Compound	Space group	Method	Result
YTeO<sub>4</sub>F	C2/m, monoclinic	r2SCAN	2p orbital population per O atom (occupied states) 4.9; oxygen 2p band centre (filled states only, valence band top at zero) -1.54 eV; 2p orbital population per F atom (occupied states) 5.6; fluorine 2p band centre (filled states only, valence band top at zero) -1.71 eV
Cs3Np2Br9	R-3c	r²SCAN+U	5p orbital population per Cs atom (occupied states) 6.0; cesium 5p band centre (filled states only, valence band top at zero) -7.92 eV; 6d orbital population per Np atom (occupied states) 1.8; 5f orbital population per Np atom (occupied states) 4.2; neptunium 5f band centre (filled states only, valence band top at zero) -0.22 eV; 4p orbital population per Br atom (occupied states) 5.5
SrGeN<sub>2</sub>	Pbca, orthorhombic	r2SCAN	4s orbital population per Ge atom (occupied states) 0.9; germanium 4s band centre (filled states only, valence band top at zero) -9.97 eV; 4p orbital population per Ge atom (occupied states) 1.3; germanium 4p band centre (filled states only, valence band top at zero) -3.84 eV; 2p orbital population per N atom (occupied states) 4.5; nitrogen 2p band centre (filled states only, valence band top at zero) -2.03 eV
CeRhAl<sub>4</sub>Si<sub>2</sub>	P4/mmm, tetragonal	r2SCAN	3p orbital population per Al atom (occupied states) 2.0; occupied Al 3p band center relative to the Fermi level -4.07 eV; 3p orbital population per Si atom (occupied states) 2.9; occupied Si 3p band center relative to the Fermi level -4.00 eV
La<sub>2</sub>Pd<sub>4</sub>Ge<sub>3</sub>P	P-4m2, tetragonal	r2SCAN	5d orbital population per La atom (occupied states) 2.1; occupied La 5d band center relative to the Fermi level -2.64 eV; 4f orbital population per La atom (occupied states) 0.2; occupied La 4f band center relative to the Fermi level -2.01 eV; 4d orbital population per Pd atom (occupied states) 9.2; occupied Pd 4d band center relative to the Fermi level -3.68 eV
HgAl<sub>2</sub>Te<sub>3</sub>Se	P1, triclinic	r²SCAN+rVV10	5d orbital population per Hg atom (occupied states) 10; mercury 5d band centre (filled states only, valence band top at zero) -6.56 eV; 3p orbital population per Al atom (occupied states) 1.8; 5s orbital population per Te atom (occupied states) 1.7; tellurium 5s band centre (filled states only, valence band top at zero) -10.70 eV; 5p orbital population per Te atom (occupied states) 4.5
YbH<sub>2</sub>P<sub>2</sub>O<sub>7</sub>	C2/c, monoclinic	r2SCAN	3p orbital population per P atom (occupied states) 0.8; occupied P 3p band center relative to the Fermi level -10.25 eV; 2p orbital population per O atom (occupied states) 4.3; occupied O 2p band center relative to the Fermi level -8.42 eV
ZrFeZn4	F-43m	r2SCAN	4d orbital population per Zr atom (occupied states) 3.7; occupied Zr 4d band center relative to the Fermi level -2.16 eV; 3d orbital population per Fe atom (occupied states) 6.9; occupied Fe 3d band center relative to the Fermi level -2.21 eV; 3d orbital population per Zn atom (occupied states) 9.9; occupied Zn 3d band center relative to the Fermi level -7.82 eV
YNi<sub>3</sub>Si	P4mm, tetragonal	r2SCAN	4d orbital population per Y atom (occupied states) 2.2; occupied Y 4d band center relative to the Fermi level -2.77 eV; 3d orbital population per Ni atom (occupied states) 8.9; occupied Ni 3d band center relative to the Fermi level -2.11 eV; 3p orbital population per Si atom (occupied states) 3.1; occupied Si 3p band center relative to the Fermi level -3.91 eV
RhCuGa<sub>2</sub>	Cmme, orthorhombic	r2SCAN	4p orbital population per Ga atom (occupied states) 2.2; occupied Ga 4p band center relative to the Fermi level -4.85 eV
Cs<sub>6</sub>GaAs<sub>3</sub>	P2<sub>1</sub>/m, monoclinic	r²SCAN+rVV10	5p orbital population per Cs atom (occupied states) 5.9; cesium 5p band centre (filled states only, valence band top at zero) -9.85 eV; 4s orbital population per Ga atom (occupied states) 1.1; gallium 4s band centre (filled states only, valence band top at zero) -6.15 eV; 4p orbital population per Ga atom (occupied states) 2.0; 4s orbital population per As atom (occupied states) 1.7
TlYIn<sub>2</sub>I<sub>6</sub>	R3, rhombohedral	r²SCAN+rVV10	6s orbital population per Tl atom (occupied states) 2.0; thallium 6s band centre (filled states only, valence band top at zero) -4.43 eV; 6p orbital population per Tl atom (occupied states) 0.9; 4d orbital population per Y atom (occupied states) 1.8; 5s orbital population per In atom (occupied states) 2.0; indium 5s band centre (filled states only, valence band top at zero) -2.67 eV
Ba2ZnGa4Si3	P-4m2	r2SCAN	4p orbital population per Ga atom (occupied states) 2.4; occupied Ga 4p band center relative to the Fermi level -3.72 eV; 3p orbital population per Si atom (occupied states) 3.0; occupied Si 3p band center relative to the Fermi level -3.53 eV
C<sub>4</sub>H<sub>12</sub>N<sub>2</sub>O<sub>10</sub>Se<sub>2</sub>V<sub>2</sub>	P2<sub>1</sub>/c, monoclinic	r²SCAN+rVV10	2p orbital population per C atom (occupied states) 2.9; carbon 2p band centre (filled states only, valence band top at zero) -5.06 eV; 2p orbital population per O atom (occupied states) 4.8; oxygen 2p band centre (filled states only, valence band top at zero) -2.31 eV; 4p orbital population per Se atom (occupied states) 2.1; selenium 4p band centre (filled states only, valence band top at zero) -4.61 eV
Rb<sub>2</sub>RuBr<sub>2</sub>F<sub>4</sub>	P-1, triclinic	r2SCAN	4p orbital population per Rb atom (occupied states) 6.0; rubidium 4p band centre (filled states only, valence band top at zero) -9.88 eV; 4d orbital population per Ru atom (occupied states) 5.9; ruthenium 4d band centre (filled states only, valence band top at zero) -3.65 eV; 4p orbital population per Br atom (occupied states) 5.4; bromine 4p band centre (filled states only, valence band top at zero) -2.13 eV
Au<sub>4</sub>Zn<sub>3</sub>Ga	I4/mmm, tetragonal	r2SCAN	5d orbital population per Au atom (occupied states) 9.7; occupied Au 5d band center relative to the Fermi level -5.29 eV; 3d orbital population per Zn atom (occupied states) 10; occupied Zn 3d band center relative to the Fermi level -8.05 eV; 4s orbital population per Ga atom (occupied states) 1.5; occupied Ga 4s band center relative to the Fermi level -7.00 eV
Li<sub>2</sub>Tl<sub>3</sub>NpSe<sub>6</sub>	C2/m, monoclinic	r²SCAN+rVV10	6s orbital population per Tl atom (occupied states) 1.7; occupied Tl 6s band center relative to the Fermi level -4.49 eV; 6p orbital population per Tl atom (occupied states) 1.1; 6d orbital population per Np atom (occupied states) 2.6; 5f orbital population per Np atom (occupied states) 3.9; occupied Np 5f band center relative to the Fermi level -1.25 eV
NpBr2F	R3m	r²SCAN+rVV10	2p orbital population per F atom (occupied states) 5.4; fluorine 2p band centre (filled states only, valence band top at zero) -6.59 eV
Mg<sub>2</sub>Ga	Pnma, orthorhombic	r2SCAN	4s orbital population per Ga atom (occupied states) 1.6; occupied Ga 4s band center relative to the Fermi level -6.32 eV; 4p orbital population per Ga atom (occupied states) 3.5; occupied Ga 4p band center relative to the Fermi level -2.49 eV
η-manganese(II) nitride	-	r2SCAN	3d orbital population per Mn atom (occupied states) 5.4; occupied Mn 3d band center relative to the Fermi level -3.51 eV; 2p orbital population per N atom (occupied states) 4.4; occupied N 2p band center relative to the Fermi level -5.34 eV
MgMn2GaO6	P1	r²SCAN+U	2p orbital population per O atom (occupied states) 5.1; occupied O 2p band center relative to the Fermi level -3.93 eV
C<sub>6</sub>H<sub>8</sub>Cu<sub>2</sub>Mo<sub>3</sub>N<sub>6</sub>O<sub>10</sub>	P-1, triclinic	r²SCAN+rVV10	2p orbital population per O atom (occupied states) 4.7; oxygen 2p band centre (filled states only, valence band top at zero) -4.18 eV; 2p orbital population per N atom (occupied states) 3.0; nitrogen 2p band centre (filled states only, valence band top at zero) -6.04 eV; 1s orbital population per H atom (occupied states) 0.6; hydrogen 1s band centre (filled states only, valence band top at zero) -7.36 eV
TiO(SeO<sub>4</sub>)	Pnma, orthorhombic	r2SCAN	3d orbital population per Ti atom (occupied states) 1.9; titanium 3d band centre (filled states only, valence band top at zero) -3.36 eV; 4p orbital population per Se atom (occupied states) 1.3; selenium 4p band centre (filled states only, valence band top at zero) -6.07 eV; 2p orbital population per O atom (occupied states) 4.8; oxygen 2p band centre (filled states only, valence band top at zero) -2.65 eV
ZnV<sub>2</sub>O(PO<sub>4</sub>)<sub>2</sub>	Pnma, orthorhombic	r²SCAN+U	2p orbital population per O atom (occupied states) 5.0; oxygen 2p band centre (filled states only, valence band top at zero) -4.93 eV